When ordered Ga<sub>0.75</sub>Al<sub>0.25</sub>Sb [No. 215] (at a temperature of 300 K) is calculated with r²SCAN+rVV10, the phonon frequency at which cumulative κ<sub>lat</sub> reaches 50% of the total is 37 cm⁻¹ and the phonon frequency at which cumulative κ<sub>lat</sub> reaches 90% of the total is 69 cm⁻¹.